Calculated properties

compound	space group	system	method	remark	result
tetragonal BaIrZnGa2	P4/mmm, #123	-	r2SCAN	-	average volume per atom 22.8 A^3/atom
orthorhombic TmNiGe3	Cmmm, #65	-	r2SCAN	-	electron-phonon coupling strength 0.51; percentage of the electron-phonon coupling constant λ from the three lowest branches 21 %; superconducting transition temperature neglecting 4f magnetic moments 0.90 K; anisotropic superconducting T_c neglecting 4f magnetic moments 1.2 K; McMillan T_c neglecting 4f magnetic moments 1.0 K; T_c (Allen-Dynes, no 4f moments) 1.1 K
skippenite (Bi2Se2Te)	R-3m	+4.5% biaxial strain in the (11-20) plane	r2SCAN+D3(BJ)	-	electron effective mass m* 0.17 m0
orthorhombic Sc6IrGa5	Cmmm, #65	-	r2SCAN	-	Sc 3d PDOS at E_F (states/eV/Sc atom) 0.37; Ir 5d PDOS at E_F (states/eV/Ir atom) 0.30; Ga 4s PDOS at E_F (states/eV/Ga atom) 0.031; Ga 4p PDOS at E_F (states/eV/Ga atom) 0.12
monoclinic C8H8Cl2N2	P21/c, #14	-	r2SCAN+rVV10	-	valence-band separation E_v1 − E_v2 0.00 eV
monoclinic Ca5Si2N6	C2/m, #12	-	r2SCAN shifted to the HSE06 gap	-	principal refractive index at 589 nm (axis inclined 17° to c) 2.15; refractive index at 589 nm in a direction 27° from the a axis 2.19; refractive index along the b axis at 589 nm 2.22
CaZr2TeO8	Cmmm	Ni on Zr's site	HSE06	-	trap level E_t − E_v (2+/+) 0.07 eV; trap depth E_c − E_t (2+/+) 3.87 eV; trap level E_t − E_v (-/2-) 1.54 eV; trap depth E_c − E_t (-/2-) 2.40 eV
hexagonal RbMgF3	-	S(F), site 12k at 0.17 0.33 0.58	r2SCAN with HSE06 band edges	further charges may be stable	N_unpaired (q = +3) 0.00; N_unpaired (q = +2) 1; N_unpaired (q = 0) 1; N_unpaired (q = -1) 0.00
rhombohedral In2Ga3Al2P7	R3m, #160	-	GFN1-xTB (tight binding)	-	average volume per atom 23.0 A^3/atom
MnCo2Al3	P4/mmm	-	HSE12s	-	electronic DOS in a window of about ±0.2 eV centered on the Fermi energy 0.367 states/eV per atom; spin polarization around the Fermi energy -48.21 %; largest local magnetic moment (spin contribution) 3.762 Bohr magnetons
rock-salt TiN	-	(100) facet	r2SCAN	-	adsorption energy E_ads of N at the r2SCAN level 1.05 eV
Hf3CoGa3Ge2	P-62m	-	r2SCAN	-	Co-projected spin moment magnitude from a calculation with spin-orbit coupling 1.01 Bohr magnetons; net spin moment μ_S from a spin-orbit calculation 1.37 μB per formula unit